Simulation summary

At the PBEsol+DMFT level, hafnium ruthenium boride (HfRu₂B₂) (I4/mmm, no. 139) (at a pressure of 12 GPa) shows a Sommerfeld coefficient γ of 6.410 mJ/(mol K²).

At the DFT (r2SCAN) level, RbSbF6 (R-3) shows a phonon contribution to the entropy (T = 50 K) of 40.8 J/(mol K), a phonon contribution to the entropy (T = 100 K) of 95.2 J/(mol K), a phonon contribution to the entropy (T = 200 K) of 179.2 J/(mol K), a phonon contribution to the entropy (T = 298 K) of 241.6 J/(mol K), a phonon contribution to the entropy (T = 600 K) of 366.4 J/(mol K) and a phonon contribution to the entropy (T = 1000 K) of 464.8 J/(mol K).

At the DFT (r2SCAN) level, BaMoO₃(SeO₃) (P2₁/c, no. 14) shows a phonon contribution to the entropy (T = 50 K) of 24.3 J/(mol K), a phonon contribution to the entropy (T = 100 K) of 69.3 J/(mol K), a phonon contribution to the entropy (T = 200 K) of 148.5 J/(mol K), a phonon contribution to the entropy (T = 298 K) of 211.5 J/(mol K), a phonon contribution to the entropy (T = 600 K) of 343.8 J/(mol K) and a phonon contribution to the entropy (T = 1000 K) of 452.7 J/(mol K).

At the r²SCAN+rVV10 level, Ba₂CuAu₃Bi₄ intermetallic (P4̄m2, no. 115) shows a hull distance of 54 meV atom⁻¹, a cohesion energy of 3.53 eV atom⁻¹, a DOS(EF) of 0.34 per eV per atom, an unrenormalized Sommerfeld coefficient γ0 of 8.0 mJ/(mol K²), a theoretical density of 10.53 g/cm³ and a ΔEf with SOC of -0.483 eV atom⁻¹.

At the PBEsol+DMFT level, the (111) L12 TaRh₃ surface (Pm3̄m, no. 221) (slab thickness = 4.4 Å) shows a Sommerfeld coefficient γ of 14.896 mJ/(mol K²).

According to PBEsol+DMFT, Pd₂Co₃Ni₂ intermetallic (R3m, no. 160) (-2% isotropic strain within the (112̄0) plane) has a Sommerfeld coefficient γ of 172.62 mJ/(mol K²).

According to DFT (r2SCAN), VCuAl₂ intermetallic (P4/mmm, no. 123) has a hull distance of 0.0 meV atom⁻¹, a cohesion energy of 4.25 eV atom⁻¹, a DOS(EF) of 0.33 per eV per atom, an unrenormalized Sommerfeld coefficient γ0 of 3.12 mJ/(mol K²) and a theoretical density of 5.13 g/cm³.

At the DFT (r2SCAN) level, YSc₂Pd₃ intermetallic (P4/mmm, no. 123) shows a hull distance of 19 meV atom⁻¹, a cohesion energy of 4.97 eV atom⁻¹, a DOS(EF) of 0.63 per eV per atom, an unrenormalized Sommerfeld coefficient γ0 of 8.94 mJ/(mol K²) and a theoretical density of 7.25 g/cm³.

According to DFT (r2SCAN), SrAuAl2 (Cmcm) has a hull distance of 66 meV atom⁻¹, a cohesion energy of 3.63 eV atom⁻¹, a DOS(EF) of 0.54 per eV per atom, an unrenormalized Sommerfeld coefficient γ0 of 5.08 mJ/(mol K²), a theoretical density of 6.22 g/cm³ and a ΔEf with SOC of -0.548 eV atom⁻¹.

At the a learned potential, harmonic, on a structure that the potential relaxed and DFT didn't level, Zn₂GaAl₂ intermetallic (I4/mmm, no. 139) shows an upper edge divided by lower edge of the lowest-frequency gap in the phonon spectrum computed with a machine-learning force field (1 without a gap) of 1, a vibrational zero-point energy calculated with a machine learning force field of 26.1 meV atom⁻¹ and a MLIP vibrational entropy S_vib at 298 K of 190.5 J/(mol K).

According to DFT (r2SCAN), molybdenum chromium carbide (MoCr₂₂C₆) (Fm3̄m, no. 225) has a hull distance of 128 meV atom⁻¹, a cohesion energy of 4.30 eV atom⁻¹, a DOS(EF) of 0.60 per eV per atom, an unrenormalized Sommerfeld coefficient γ0 of 41.5 mJ/(mol K²) and a theoretical density of 7.08 g/cm³.

According to DFT (r2SCAN), Y5PtIn4 (P4/mmm) has a hull distance of 48 meV atom⁻¹, a cohesion energy of 4.33 eV atom⁻¹, a DOS(EF) of 0.54 per eV per atom, an unrenormalized Sommerfeld coefficient γ0 of 12.7 mJ/(mol K²), a theoretical density of 7.17 g/cm³ and a ΔEf with SOC of -0.744 eV atom⁻¹.

According to r²SCAN+rVV10, BaSb3 (C2/m) has a hull distance of 0.0 meV atom⁻¹, a cohesion energy of 3.35 eV atom⁻¹, a DOS(EF) of 0.12 per eV per atom, an unrenormalized Sommerfeld coefficient γ0 of 1.16 mJ/(mol K²), a theoretical density of 6.00 g/cm³ and a ΔEf with SOC of -0.697 eV atom⁻¹.

At the DFT (r2SCAN) level, lithium platinum arsenide (Li₃Pt₂As) (I4₁/amd, no. 141) shows a hull distance of 0.0 meV atom⁻¹, a cohesion energy of 3.89 eV atom⁻¹, a DOS(EF) of 0.24 per eV per atom, an unrenormalized Sommerfeld coefficient γ0 of 3.42 mJ/(mol K²), a theoretical density of 9.98 g/cm³ and a ΔEf with SOC of -0.712 eV atom⁻¹.

According to r²SCAN+U, lanthanum nickel iron oxide (La₅NiFe₄O₁₅) (C2/m, no. 12) has a hull distance of 10 meV atom⁻¹, a DOS(EF) of 0.03 per eV per atom, an unrenormalized Sommerfeld coefficient γ0 of 2.0 mJ/(mol K²) and a theoretical density of 6.72 g/cm³.

According to DFT (r2SCAN), LaNiIn intermetallic (C2/m, no. 12) has a hull distance of 0.0 meV atom⁻¹, a cohesion energy of 4.20 eV atom⁻¹, a DOS(EF) of 0.53 per eV per atom, an unrenormalized Sommerfeld coefficient γ0 of 3.72 mJ/(mol K²) and a theoretical density of 7.57 g/cm³.

At the DFT (r2SCAN) level, Pd₄PtAu₇ intermetallic (P3̄m1, no. 164) shows a hull distance of 46 meV atom⁻¹, a cohesion energy of 3.89 eV atom⁻¹, a DOS(EF) of 0.49 per eV per atom, an unrenormalized Sommerfeld coefficient γ0 of 13.9 mJ/(mol K²), a theoretical density of 16.85 g/cm³ and a ΔEf with SOC of -0.060 eV atom⁻¹.

According to PBEsol+DMFT, TaRu₂In intermetallic (Fm3̄m, no. 225) has a Sommerfeld coefficient γ of 0.812 mJ/(mol K²).

At the PBEsol+DMFT level, trinickel carbide (Ni3C) (P6₃22, no. 182) shows a Sommerfeld coefficient γ of 7.296 mJ/(mol K²).

At the PBEsol+DMFT level, strontium hafnium ruthenium oxide (Sr₄Hf₃RuO₁₂) (P4/mmm, no. 123) shows a Sommerfeld coefficient γ of 38.70 mJ/(mol K²).

At the DFT (r2SCAN) level, hafnium aluminum carbide (Hf₄AlC₃) (P6₃/mmc, no. 194) shows a hull distance of 0.0 meV atom⁻¹, a cohesion energy of 7.43 eV atom⁻¹, a DOS(EF) of 0.16 per eV per atom, an unrenormalized Sommerfeld coefficient γ0 of 2.96 mJ/(mol K²), a theoretical density of 11.07 g/cm³ and a ΔEf with SOC of -0.948 eV atom⁻¹.

At the PET-OMAD-S (machine-learned potential) level, CoPt3Si8 (Pm-3m) shows a directionally averaged linear coefficient of thermal expansion (CTE) at 300 K of 9.236 ppm/K, a macroscopic Grüneisen parameter at 300 K of 1.825, a constant-pressure heat capacity at 300 K of 265.3 J/(mol K) and a 298.15 K entropy of 297.2 J/(mol K).

According to r²SCAN+U, calcium vanadium fluoride (CaVF₄) (C2/c, no. 15) has a phonon contribution to the entropy (T = 50 K) of 7.2 J/(mol K), a phonon contribution to the entropy (T = 100 K) of 33.0 J/(mol K), a phonon contribution to the entropy (T = 200 K) of 92.4 J/(mol K), a phonon contribution to the entropy (T = 298 K) of 140.4 J/(mol K), a phonon contribution to the entropy (T = 600 K) of 236.4 J/(mol K) and a phonon contribution to the entropy (T = 1000 K) of 311.4 J/(mol K).

At the DFT (r2SCAN) level, Ir2VTe6 (C2/m) shows a hull distance of 31 meV atom⁻¹, a cohesion energy of 4.00 eV atom⁻¹, a DOS(EF) of 0.24 per eV per atom, an unrenormalized Sommerfeld coefficient γ0 of 5.04 mJ/(mol K²), a theoretical density of 8.85 g/cm³ and a ΔEf with SOC of -0.366 eV atom⁻¹.

At the DFT (r2SCAN) level, co-substituted Ni₅Ga₃ (Cu on 5/15 Ni sites, Al on 4/9 Ga sites) shows a reaction volume change ΔV/V0 (elements → compound) of -12.5 %, a formation energy (E_form) of -0.374 eV/atom and a signed distance to the convex hull of competing phases (negative if stable) of 0.029 eV/atom.

According to DFT (r2SCAN), Y₂ScCu₃Ga₄ intermetallic (P4̄m2, no. 115) has a hull distance of 94 meV atom⁻¹, a cohesion energy of 4.02 eV atom⁻¹, a DOS(EF) of 0.49 per eV per atom, an unrenormalized Sommerfeld coefficient γ0 of 11.5 mJ/(mol K²) and a theoretical density of 6.33 g/cm³.

According to PBEsol+DMFT, a (101)-oriented film of Ti₃RuZn₂ intermetallic (parent-cubic {310} orientation, thickness of about 9 Å, with replacement of the outermost titanium by zirconium) has a Sommerfeld coefficient γ of 9.132 mJ/(mol K²).

At the DFT (r2SCAN) level, Mg8Rh2In (C2/m) shows a hull distance of 89 meV atom⁻¹, a cohesion energy of 2.67 eV atom⁻¹, a DOS(EF) of 0.30 per eV per atom, an unrenormalized Sommerfeld coefficient γ0 of 7.8 mJ/(mol K²) and a theoretical density of 3.76 g/cm³.

At the DFT (r2SCAN) level, calcium manganese boride (CaMn₂B₆) (Immm, no. 71) shows a hull distance of 11 meV atom⁻¹, a cohesion energy of 5.53 eV atom⁻¹, a DOS(EF) of 0.22 per eV per atom, an unrenormalized Sommerfeld coefficient γ0 of 4.77 mJ/(mol K²) and a theoretical density of 4.30 g/cm³.

According to DFT (r2SCAN), Mn₃Ir₄Al intermetallic (Pmmm, no. 47) has a hull distance of 41 meV atom⁻¹, a cohesion energy of 5.80 eV atom⁻¹, a DOS(EF) of 0.46 per eV per atom, an unrenormalized Sommerfeld coefficient γ0 of 8.64 mJ/(mol K²), a theoretical density of 14.43 g/cm³ and a ΔEf with SOC of -0.561 eV atom⁻¹.

At the PBEsol+DMFT level, the (001) surface of RuRh2Pt6 (C2/m) (7.8 Å film) shows a Sommerfeld coefficient γ of 51.696 mJ/(mol K²).

According to r²SCAN, harmonic, at constant volume, barium aluminum oxide (BaAl2O4) (P3̄1m, no. 162) has a harmonic heat capacity CV at 298 K (r2SCAN) of 123.2 J/(mol K).